Simulation summary

Ba3(AsO4)2 in R-3m, interstitial O by r2SCAN with HSE06 band edges (remark: further charges may be stable) => unpaired electron number in the q = +1 state 1, unpaired electron number in the q = 0 state 0.00, unpaired electron number in the q = -2 state 0.00
orthorhombic CoMn$_{2}$ in Cmcm by r2SCAN meta-GGA => electron occupation of the 3d subshell per manganese atom 5.7, Mn 3d-band center vs. E$_{F}$ (occupied states) -2.77 eV, electron occupation of the 3d subshell per cobalt atom 7.9, Co 3d-band center vs. E$_{F}$ (occupied states) -1.99 eV
orthorhombic GeS$_{4}$Sc$_{2}$ in Pnma by r2SCAN meta-GGA => conduction-band effective mass along b 0.74 mₑ, electron effective mass along a 0.85 mₑ, electron effective mass along c 0.97 mₑ
hexagonal H$_{7}$Mg$_{3}$Mn in P6$_{3}$/mmc by r2SCAN meta-GGA => valence-band hole effective mass within the ab plane 5.0 mₑ, hole eff. mass (c direction) 8.7 mₑ
monoclinic Al$_{2}$Ba$_{2}$CaSb$_{4}$ in C2/m by r2SCAN+rVV10 => single-crystal elastic constant C46 1.9 GPa
trigonal Co$_{2}$Ga$_{2}$Ge in P$\bar{3}$m1 by r2SCAN meta-GGA => V/N 13 Å3/atom
ScNiF6 in R-3, at 1.5 GPa by PET-OMat-S (machine-learned potential) => lowest ω$_{opt}$(Γ) (< 0 if imaginary) 128.0 1/cm
tetragonal InPd$_{7}$Te$_{2}$ in I4/mmm by r2SCAN meta-GGA => 400–700 nm absorption cross section per volume of a sphere in water in the small-particle limit 21 μm²/μm³, 700–1350 nm absorption cross section per volume of a sphere in water in the small-particle limit 4.1 μm²/μm³